compound, space group, theory, volume of the conventional unit cell (hexagonal axes) [Å³], number of formula units Z
TiHf3Se8, "R-3m, no. 166", rev-vdW-DF2, 891.2, 3